When Ca₄BiNSe (space group #63) is calculated with r2SCAN+rVV10, the elastic constant (C44) is 27.5 GPa, the elastic constant (C55) is 49.1 GPa and the elastic constant (C66) is 26.2 GPa.

When HfAu₃ (space group #59) is calculated with PBEsol with spin–orbit coupling, the electron phonon coupling lambda is 0.36, the three lowest branches share of lambda is 31 %, the superconducting temperature is 0.00 K, the superconducting temperature anisotropic is 0.00 K, the Sommerfeld coefficient with phonon enhancement is 5.0 mJ/(K² mol of formula units) and the states of both spins at Fermi level is 0.39 per eV per atom.

We ran rev-vdW-DF2 on ZrSnS4 (space group Imm2) and found that its calculated smallest direct gap is 1.008 eV.

When La₂CuGa₇ (space group #99) is calculated with r²SCAN, the elastic constant (C11) is 119 GPa, the elastic constant (C12) is 46.7 GPa, the elastic constant (C13) is 65.6 GPa, the elastic constant (C33) is 125 GPa, the elastic constant (C44) is 55.1 GPa and the elastic constant (C66) is 48.1 GPa.